Simulation summary

ZnTiN2 [I-42d]; r²SCAN; volume of the conventional unit cell (Z = 4): 191.2 Å³
BaCaSi$_{2}$Zn$_{2}$ [P$\bar{3}$m1, trigonal]; r²SCAN; volume of the conventional unit cell (6 atoms): 142.6 Å³